DFT results

## BaNiSi3 [I4mm]
r2SCAN results
CIE L*: 75
CIELAB a*: -2
colour coordinate b*: -3
CIELAB chroma C*: 4